## La4AuGe3 (Pmm2)
r2SCAN results
magnetic moment: 0.55 μB/formula unit

## CsBa5Ru2H12OF (P4/m)
r2SCAN results
magnetic moment per formula unit: 0.00 μB

## Mn6ZnSn (P-6m2)
BEEF-vdW results
remark: not the ground state
magnetic moment: 8.66 μB per formula unit

## AgTaSb2S6 (P21)
r²SCAN+rVV10 results
net moment per formula unit: 0.00 μB